| formula | space group | functional | result |
|---|---|---|---|
| MnF2 | Pbcn | r²SCAN+rVV10 | largest altermagnetic splitting 0.17 eV; mean altermagnetic splitting 0.025 eV; lead of the best altermagnetic order over the best other 8.4 meV per magnetic atom |
| ReOF2 | #9 | r²SCAN | largest altermagnetic splitting 0.09 eV; mean altermagnetic splitting 0.025 eV; lead of the best altermagnetic order over the best other 9.1 meV per magnetic atom |
| LiCuMnF6 | P42nm | r²SCAN | largest altermagnetic splitting 0.05 eV; mean altermagnetic splitting 0.014 eV; lead of the best altermagnetic order over the best other 5.9 meV per magnetic atom |
| rhodochrosite (MnCO3) | - | r²SCAN | largest altermagnetic splitting 0.06 eV; lead of the best altermagnetic order over the best other 6.3 meV per magnetic atom |
| Mn2OCl2 | Fddd | r²SCAN+U+rVV10 | largest altermagnetic splitting 0.31 eV; mean altermagnetic splitting 0.088 eV; lead of the best altermagnetic order over the best other 0.7 meV per magnetic atom |
| Ga2ReO6 | P42/mnm | r²SCAN | largest altermagnetic splitting 0.26 eV; mean altermagnetic splitting 0.055 eV; lead of the best altermagnetic order over the best other 16.8 meV per magnetic atom |
| NaFeF3 | Pnma | r²SCAN+U | largest altermagnetic splitting 0.01 eV; mean altermagnetic splitting 0.003 eV; lead of the best altermagnetic order over the best other 3.4 meV per magnetic atom |
| CuFeO(PO4) | C2/c | r²SCAN | largest altermagnetic splitting 0.31 eV; mean altermagnetic splitting 0.069 eV; lead of the best altermagnetic order over the best other 17.8 meV per magnetic atom |
| tetragonal spinel Mn3O4 | - | r²SCAN | largest altermagnetic splitting 0.18 eV; mean altermagnetic splitting 0.034 eV |
| Sr2OsO5 | #15 | r²SCAN | largest altermagnetic splitting 0.08 eV; mean altermagnetic splitting 0.021 eV; lead of the best altermagnetic order over the best other 1.1 meV per magnetic atom |
| GaV2O4 | #141 | r²SCAN+U | largest altermagnetic splitting 0.31 eV; mean altermagnetic splitting 0.064 eV |
| orthorhombic BiCrO3 | - | r²SCAN | largest altermagnetic splitting 0.24 eV; mean altermagnetic splitting 0.036 eV; lead of the best altermagnetic order over the best other 4.4 meV per magnetic atom |
| LiNbO3-type FeScO3 | #161 | r²SCAN | largest altermagnetic splitting 0.11 eV; lead of the best altermagnetic order over the best other 73.4 meV per magnetic atom |